Computed values

- InPuO4(OH)2 (P-1): r²SCAN+U computed least direct gap 1.95 eV, computed band gap with spin-orbit coupling 1.70 eV
- 2H-tungsten diselenide, substitutional indium on the tungsten site (In_{W}): DD-RSH-CAM (remark: further charges may be stable) emission width at 300 K (electron capture at charge 0) 0.16 eV
- tetragonal zinc lead arsenide (ZnPbAs2) (I-42d, #122), at 2 GPa: DFT-PBEsol (remark: without LO-TO splitting) top optical phonon 252 cm-1
- rhombohedral B6C3LaPu2 (R-3m, #166): DFT-PBEsol (remark: not the ground state) energy of formation -0.48 eV/atom